Computed values

orthorhombic Ag5SbS4(010) grown on hexagonal BN(0001) by r²SCAN+rVV10 with HSE06 band edges => valence band offset E_v(Ag5SbS4) − E_v(BN) 0.41 eV, conduction band offset E_c(Ag5SbS4) − E_c(BN) -3.63 eV